Simulation summary

Formula, Space group, Case, Theory, Remark, Result
PtIrY2Si4, No. 38, -, r2SCAN meta-GGA, -, unscreened Drude plasma frequency ħω_p 4.98 eV; minimum unscreened plasma energy over polarizations 2.97 eV; energy of the lowest-lying plasmon 17.93 eV; −Re(ε)/Im(ε) at a wavelength of 633 nm 0.07; solar-weighted absorptance of an optically thick sample 42 %; daylight transmittance of a 10 nm film 32 %
CaSnO3, Cmcm, -, r2SCAN meta-GGA, -, Raman shift of the strongest line 567 cm^-1; area fraction of the most intense Raman line in per cent 70; Raman efficiency dS/dΩ of the most intense line 210 ×10⁻⁹ per cm per sr; Raman scattering efficiency integrated over the whole spectrum 300 ×10⁻⁹ per cm per sr; orientationally averaged clamped-ion permittivity 3.92
MgSr2O2Cl2, No. 139, -, r2SCAN meta-GGA, -, electron band mass 0.53 m0
anatase TiO2, I41/amd, N on O's site next to N on O's site, r2SCAN meta-GGA, N_O–N_O(+8) has rearranged away from the named sites; N_O–N_O(+8) may not be converged; N_O–N_O(+6) may not be converged; a level of N_O–N_O may be missing, trap level Et − Ev (+8/+6) -0.02 eV